Simulation summary

formula & space group & theory & formation enthalpy [eV per atom] \\
\hline
monoclinic Cr$_2$MnTl$_2$Te$_6$ & C2/m, #12 & r2SCAN+rVV10 & -0.40 \\